DFT results

[SevenNet-0 (machine-learned potential)] Ca2Li2SeTeF2 in P4mm: unit-cell volume = 151.9 Å³, number of formula units Z = 1
[r2SCAN] NiSbSe in P213: unit-cell volume (12 atoms) = 227.2 Å³, volume per atom = 18.93 Å³
[CHGNet 0.3.0+D3(BJ) (machine-learned potential)] mercury telluride in F-43m: unit-cell volume (Z = 4) = 280.7 Å³, volume per atom = 35.08 Å³
[WC] CaB2ZrO6 in R-3c: unit-cell volume (hexagonal axes, Z = 6) = 682.7 Å³
[r2SCAN] TlCePa2O8 in I-4m2: unit-cell volume = 323.8 Å³, number of formula units Z = 2, volume per atom = 13.49 Å³
[HISS] Fe4Pt3Mn in Pmmm: unit-cell volume = 117.9 Å³, number of atoms in the cell = 8
[r2SCAN] TiCoCu in Imma: unit-cell volume = 149.9 Å³, number of atoms in the cell = 12
[r2SCAN] Ir3PtPd3Al in C2/c: unit-cell volume (Z = 4) = 461.8 Å³